DFT results

When PtRh2Sn4 (#12) is calculated with r2SCAN, the calculated electronic band gap Eg with SOC included is 0.00 eV.

When Er3NiSi3 (#12) is calculated with r2SCAN, the density of states at the Fermi level is 0.54 per eV per atom.

We ran r2SCAN on HfMoRhZr (#99) (remark: metallic, and in good metals electrons carry most of the heat) and found that its electronic thermal conductivity from the Wiedemann–Franz law at 300 K is 28 W m⁻¹ K⁻¹, its B/G ratio is 3.25, its compressional wave velocity is 4.75 km/s, its transverse speed of sound is 2.22 km/s, its average sound velocity is 2.50 km/s, its Debye temperature is 285 K and its minimum lattice thermal conductivity κ_min is 0.75 W m⁻¹ K⁻¹.

We ran HSE06 on a substitutional Ti impurity at the Y site (site 2 of 2) in PSY (#62) (site fraction 1/16) and found that its calculated E_LUMO − E_HOMO is 0.000 eV.

We ran r2SCAN+rVV10 on Bi4HfTi (#97) and found that its absorptive part ε2 of the interband dielectric function averaged from 800 to 2500 nm is 43.

We ran PBEsol on TlSbF6 (thallium(I) hexafluoroantimonate) (#166) (initial symmetry C2/m) and found that its elastic Debye temperature θD is 150.0 K.

We ran r2SCAN on RbLuIn2I6 (R3) and found that its lowest optical phonon frequency at Γ (imaginary shown as negative) is 25.75 cm-1.

When F2KLi (#129) is calculated with r2SCAN, the average volume of potassium atoms by Bader partitioning is 18.3 Å^3, the average volume of lithium atoms by Bader partitioning is 2.8 Å^3 and the average volume of fluorine atoms by Bader partitioning is 15.6 Å^3.